First-principles data

r2SCAN+rVV10 shifted to the HSE06 gap run on Sr(OH)Br·4H2O (P-1) finished: refractive index at 589 nm (at 33° from b) = 1.60, refractive index at 589 nm (perpendicular to the ab plane) = 1.61, refractive index at 589 nm (at 31° from a) = 1.62
r2SCAN shifted to the HSE06 gap run on Ag2Al2SnS6 (C2/m) finished: refractive index at 589 nm (along b) = 2.53, refractive index at 589 nm (at 13° from a) = 2.54, refractive index at 589 nm (at 22° from c) = 2.61
r2SCAN shifted to the HSE06 gap run on LiAgZrF6 (P-31c) finished: refractive index at 589 nm (across c) = 1.53, refractive index at 589 nm (along c) = 1.52
r2SCAN shifted to the HSE06 gap run on NaCa2Al2(PO4)2(OH)F4·2H2O (P21/m) finished: refractive index at 589 nm (at 23° from a) = 1.56, refractive index at 589 nm (at 38° from c) = 1.57, refractive index at 589 nm (along b) = 1.58 [experiment: refractive index 1.565 (morinite, at 589 nm, greatest principal value)]
r2SCAN+rVV10 shifted to the HSE06 gap run on C10H10OS (P-1) finished: refractive index at 589 nm (at 38° from c) = 1.65, refractive index at 589 nm (at 5° from a) = 1.87, refractive index at 589 nm (at 41° from b) = 1.96
r2SCAN+rVV10 shifted to the HSE06 gap run on Sr2P2S6·10H2O (P-1) finished: refractive index at 589 nm (at 26° from b) = 1.86, refractive index at 589 nm (at 54° from c) = 1.90, refractive index at 589 nm (at 36° from c) = 1.93
r2SCAN+rVV10 shifted to the HSE06 gap run on Na2In2GeSe6 (Cc) finished: refractive index at 589 nm (along b) = 2.45, refractive index at 589 nm (at 26° from a) = 2.53, refractive index at 589 nm (at 45° from c) = 2.55
r2SCAN shifted to the HSE06 gap run on Cs2ReO2F4 (C2/m) finished: refractive index at 589 nm (at 33° from c) = 1.59, refractive index at 589 nm (along b) = 1.62, refractive index at 589 nm (at 34° from a) = 2.00
r2SCAN+rVV10 shifted to the HSE06 gap run on PbN2I2 (C2/m) finished: refractive index at 589 nm (along c) = 2.22, refractive index at 589 nm (along b) = 2.32, refractive index at 589 nm (perpendicular to the bc plane) = 2.35
r2SCAN+rVV10 shifted to the HSE06 gap run on Ba2GeTe2Se2 (P21/m) finished: refractive index at 589 nm (along b) = 2.71, refractive index at 589 nm (nearly perpendicular to the bc plane) = 2.85, refractive index at 589 nm (at 5° from c) = 3.18
r2SCAN shifted to the HSE06 gap run on Li2SmErSe4 (P2/m) finished: refractive index at 589 nm (perpendicular to the bc plane) = 2.56, refractive index at 589 nm (along b) = 2.72, refractive index at 589 nm (along c) = 2.72
r2SCAN+U shifted to the HSE06 gap run on Rb3U2Ge2O11 (P21/c) finished: refractive index at 589 nm (at 7° from a) = 1.76, refractive index at 589 nm (along b) = 1.76, refractive index at 589 nm (nearly perpendicular to the ab plane) = 1.81
r2SCAN+rVV10 shifted to the HSE06 gap run on Cs2ZrBr4F2 (C2/m) finished: refractive index at 589 nm (at 51° from c) = 1.71, refractive index at 589 nm (at 38° from a) = 1.88, refractive index at 589 nm (along b) = 1.88
r2SCAN+rVV10 shifted to the HSE06 gap run on C12H12O2S (P1) finished: refractive index at 589 nm (nearly perpendicular to the ab plane) = 1.75, refractive index at 589 nm (at 9° from b) = 1.82, refractive index at 589 nm (nearly perpendicular to the bc plane) = 1.92
r2SCAN+U shifted to the HSE06 gap run on BaSrNi4V4O16 (I-4c2) finished: refractive index at 589 nm (across c) = 2.20, refractive index at 589 nm (along c) = 2.16
r2SCAN+rVV10 shifted to the HSE06 gap run on MoS2 (P-6m2) finished: refractive index at 589 nm (across c) = 4.64, refractive index at 589 nm (along c) = 2.85 [experiment: MoS2 (molybdenite, P63/mmc): refractive index 4.336 (in the basal plane), refractive index 4.7 (at 589.3 nm)]
r2SCAN shifted to the HSE06 gap run on Mg2(SeO3)F2 (Pnma) finished: refractive index at 589 nm (along a) = 1.71, refractive index at 589 nm (along b) = 1.72, refractive index at 589 nm (along c) = 1.62
r2SCAN shifted to the HSE06 gap run on HoSeF (Pnma) finished: refractive index at 589 nm (along a) = 2.43, refractive index at 589 nm (along b) = 2.17, refractive index at 589 nm (along c) = 2.23
r2SCAN+rVV10 shifted to the HSE06 gap run on Ba4Ge3S9Cl2 (P63) finished: refractive index at 589 nm (across c) = 2.20, refractive index at 589 nm (along c) = 2.22
r2SCAN+rVV10 shifted to the HSE06 gap run on CsPbNbS4 (P21/m) finished: refractive index at 589 nm (nearly perpendicular to the ab plane) = 2.47, refractive index at 589 nm (along b) = 2.53, refractive index at 589 nm (at 4° from a) = 2.69
r2SCAN shifted to the HSE06 gap run on Rb2CuV2O4(PO4)2 (P21/c) finished: refractive index at 589 nm (at 7° from c) = 1.73, refractive index at 589 nm (along b) = 1.77, refractive index at 589 nm (nearly perpendicular to the bc plane) = 1.87
r2SCAN+rVV10 shifted to the HSE06 gap run on Na3BiNp2Se6 (C2/m) finished: refractive index at 589 nm (nearly perpendicular to the ab plane) = 2.55, refractive index at 589 nm (along b) = 2.80, refractive index at 589 nm (at 4° from a) = 3.01
r2SCAN+U shifted to the HSE06 gap run on BaIn2CrF8 (P-1) finished: refractive index at 589 nm (at 29° from a) = 1.63, refractive index at 589 nm (at 44° from b) = 1.64, refractive index at 589 nm (nearly perpendicular to the ab plane) = 1.72
r2SCAN+rVV10 shifted to the HSE06 gap run on BaYTe2F (P4/mmm) finished: refractive index at 589 nm (across c) = 3.13, refractive index at 589 nm (along c) = 2.35